| Compound | Space group | Theory | Result |
|---|---|---|---|
| BaMgAsF | P4/nmm | r2SCAN | electrons per atom (filled shells, F 2p) 5.7; band centre from the valence band top (filled shells, F 2p) -5.18 eV |
| Sr6CdZr(BO3)6 | R-3 | r2SCAN | electrons per atom (filled shells, Cd 4d) 10; band centre from the valence band top (filled shells, Cd 4d) -5.98 eV; electrons per atom (filled shells, Zr 4d) 1.8; band centre from the valence band top (filled shells, Zr 4d) -4.02 eV; electrons per atom (filled shells, B 2p) 1.0; band centre from the valence band top (filled shells, B 2p) -4.04 eV |
| BaZnInGa2 | Imm2 | r2SCAN | electrons per atom (filled shells, Ba 5p) 5.9; band centre from the Fermi level (filled shells, Ba 5p) -13.57 eV; electrons per atom (filled shells, Zn 3d) 10; band centre from the Fermi level (filled shells, Zn 3d) -7.45 eV; electrons per atom (filled shells, In 5s) 1.3; band centre from the Fermi level (filled shells, In 5s) -5.43 eV |
| Zr3NbCo8 | R3m | r2SCAN | electrons per atom (filled shells, Zr 4d) 3.2; band centre from the Fermi level (filled shells, Zr 4d) -2.58 eV; electrons per atom (filled shells, Nb 4d) 4.4; band centre from the Fermi level (filled shells, Nb 4d) -2.27 eV; electrons per atom (filled shells, Co 3d) 7.8; band centre from the Fermi level (filled shells, Co 3d) -2.51 eV |